Simulation summary

1. Ta2VMo6 in C2/m: r2SCAN meta-GGA Ta 5d projected DOS at the Fermi level (states/eV per Ta atom) 0.39, V 3d projected DOS at the Fermi level (states/eV per V atom) 0.57, Mo 4d projected DOS at the Fermi level (states/eV per Mo atom) 0.33
2. Ti5NbC6 in #12: r2SCAN meta-GGA Ti 3d projected DOS at the Fermi level (states/eV per Ti atom) 0.23, Nb 4d projected DOS at the Fermi level (states/eV per Nb atom) 0.26, C 2p projected DOS at the Fermi level (states/eV per C atom) 0.14
3. ScZrAu2 in P4/mmm: r2SCAN meta-GGA Sc 3d projected DOS at the Fermi level (states/eV per Sc atom) 1.11, Zr 4d projected DOS at the Fermi level (states/eV per Zr atom) 1.62, Au 5d projected DOS at the Fermi level (states/eV per Au atom) 0.14
4. FeRh8 in I4/mmm: r2SCAN meta-GGA Fe 3d projected DOS at the Fermi level (states/eV per Fe atom) 0.53, Rh 4d projected DOS at the Fermi level (states/eV per Rh atom) 1.25
5. Au4Sn5Bi in Immm: r2SCAN meta-GGA Au 5d projected DOS at the Fermi level (states/eV per Au atom) 0.098, Sn 5s projected DOS at the Fermi level (states/eV per Sn atom) 0.084, Sn 5p projected DOS at the Fermi level (states/eV per Sn atom) 0.45, Bi 6s projected DOS at the Fermi level (states/eV per Bi atom) 0.020, Bi 6p projected DOS at the Fermi level (states/eV per Bi atom) 1.08
6. Sc12Co6Ag in Im-3: r2SCAN meta-GGA Sc 3d projected DOS at the Fermi level (states/eV per Sc atom) 0.68, Co 3d projected DOS at the Fermi level (states/eV per Co atom) 0.48, Ag 4d projected DOS at the Fermi level (states/eV per Ag atom) 0.021
7. A15 tantalum: r2SCAN meta-GGA Ta 5d projected DOS at the Fermi level (states/eV per Ta atom) 0.42
8. Ba2Sr3Au4 in #14: r2SCAN meta-GGA Ba 5d projected DOS at the Fermi level (states/eV per Ba atom) 0.80, Sr 4d projected DOS at the Fermi level (states/eV per Sr atom) 0.53, Au 5d projected DOS at the Fermi level (states/eV per Au atom) 0.033
9. Mg8RuZn2 in #12: r2SCAN meta-GGA Ru 4d projected DOS at the Fermi level (states/eV per Ru atom) 1.12, Zn 3d projected DOS at the Fermi level (states/eV per Zn atom) 0.004
10. CoHf3S6 in R-3: r2SCAN meta-GGA Co 3d projected DOS at the Fermi level (states/eV per Co atom) 0.32, Hf 5d projected DOS at the Fermi level (states/eV per Hf atom) 0.66, S 3p projected DOS at the Fermi level (states/eV per S atom) 0.087
11. Chevrel phase YbMo6Se8: r2SCAN meta-GGA Yb 5d projected DOS at the Fermi level (states/eV per Yb atom) 0.14, Yb 4f projected DOS at the Fermi level (states/eV per Yb atom) 4.44, Mo 4d projected DOS at the Fermi level (states/eV per Mo atom) 0.89, Se 4p projected DOS at the Fermi level (states/eV per Se atom) 0.32
12. Ba8Sb5Te in #82: r2SCAN+rVV10 Ba 5d projected DOS at the Fermi level (states/eV per Ba atom) 0.26, Sb 5s projected DOS at the Fermi level (states/eV per Sb atom) 0.006, Sb 5p projected DOS at the Fermi level (states/eV per Sb atom) 1.46, Te 5s projected DOS at the Fermi level (states/eV per Te atom) 0.006, Te 5p projected DOS at the Fermi level (states/eV per Te atom) 0.11
13. Hf2ZrGa4 in #139: r2SCAN meta-GGA Hf 5d projected DOS at the Fermi level (states/eV per Hf atom) 0.87, Zr 4d projected DOS at the Fermi level (states/eV per Zr atom) 0.92, Ga 4s projected DOS at the Fermi level (states/eV per Ga atom) 0.009, Ga 4p projected DOS at the Fermi level (states/eV per Ga atom) 0.16
14. MgMnCo in P4mm: r2SCAN meta-GGA Mn 3d projected DOS at the Fermi level (states/eV per Mn atom) 0.54, Co 3d projected DOS at the Fermi level (states/eV per Co atom) 0.66
15. CuSnP2 in #122: r2SCAN meta-GGA Cu 3d projected DOS at the Fermi level (states/eV per Cu atom) 0.46, Sn 5s projected DOS at the Fermi level (states/eV per Sn atom) 0.023, Sn 5p projected DOS at the Fermi level (states/eV per Sn atom) 0.15, P 3p projected DOS at the Fermi level (states/eV per P atom) 0.69
16. Zr2V3Ge4 in #14: r2SCAN meta-GGA Zr 4d projected DOS at the Fermi level (states/eV per Zr atom) 0.41, V 3d projected DOS at the Fermi level (states/eV per V atom) 1.03, Ge 4s projected DOS at the Fermi level (states/eV per Ge atom) 0.005, Ge 4p projected DOS at the Fermi level (states/eV per Ge atom) 0.077
17. Sr2Zn3Ga4Sn in #115: r2SCAN meta-GGA Sr 4d projected DOS at the Fermi level (states/eV per Sr atom) 0.30, Zn 3d projected DOS at the Fermi level (states/eV per Zn atom) 0.011, Ga 4s projected DOS at the Fermi level (states/eV per Ga atom) 0.040, Ga 4p projected DOS at the Fermi level (states/eV per Ga atom) 0.34, Sn 5s projected DOS at the Fermi level (states/eV per Sn atom) 0.040, Sn 5p projected DOS at the Fermi level (states/eV per Sn atom) 0.16
18. Sr2AgZn3Sn4 in #115: r2SCAN meta-GGA Sr 4d projected DOS at the Fermi level (states/eV per Sr atom) 0.30, Ag 4d projected DOS at the Fermi level (states/eV per Ag atom) 0.081, Zn 3d projected DOS at the Fermi level (states/eV per Zn atom) 0.011, Sn 5s projected DOS at the Fermi level (states/eV per Sn atom) 0.043, Sn 5p projected DOS at the Fermi level (states/eV per Sn atom) 0.44
19. Y3Zr2Zn3 in #71: r2SCAN meta-GGA Y 4d projected DOS at the Fermi level (states/eV per Y atom) 0.93, Zr 4d projected DOS at the Fermi level (states/eV per Zr atom) 0.78, Zn 3d projected DOS at the Fermi level (states/eV per Zn atom) 0.015
20. V4Rh2Pt3 in #12: r2SCAN meta-GGA V 3d projected DOS at the Fermi level (states/eV per V atom) 1.10, Rh 4d projected DOS at the Fermi level (states/eV per Rh atom) 0.44, Pt 5d projected DOS at the Fermi level (states/eV per Pt atom) 0.30
21. TaFeRuIr in #47: r2SCAN meta-GGA Ta 5d projected DOS at the Fermi level (states/eV per Ta atom) 0.34, Fe 3d projected DOS at the Fermi level (states/eV per Fe atom) 0.89, Ru 4d projected DOS at the Fermi level (states/eV per Ru atom) 0.55, Ir 5d projected DOS at the Fermi level (states/eV per Ir atom) 0.32
22. Zr3Cu4P2 in #189: r2SCAN meta-GGA Zr 4d projected DOS at the Fermi level (states/eV per Zr atom) 0.80, Cu 3d projected DOS at the Fermi level (states/eV per Cu atom) 0.096, P 3p projected DOS at the Fermi level (states/eV per P atom) 0.077
23. Sc2Co3Ga4 in Fmmm: r2SCAN meta-GGA Sc 3d projected DOS at the Fermi level (states/eV per Sc atom) 0.49, Co 3d projected DOS at the Fermi level (states/eV per Co atom) 0.46, Ga 4s projected DOS at the Fermi level (states/eV per Ga atom) 0.032, Ga 4p projected DOS at the Fermi level (states/eV per Ga atom) 0.22
24. Au4InGaSn2 in Imma: r2SCAN meta-GGA Au 5d projected DOS at the Fermi level (states/eV per Au atom) 0.088, In 5s projected DOS at the Fermi level (states/eV per In atom) 0.14, In 5p projected DOS at the Fermi level (states/eV per In atom) 0.43, Ga 4s projected DOS at the Fermi level (states/eV per Ga atom) 0.10, Ga 4p projected DOS at the Fermi level (states/eV per Ga atom) 0.56, Sn 5s projected DOS at the Fermi level (states/eV per Sn atom) 0.096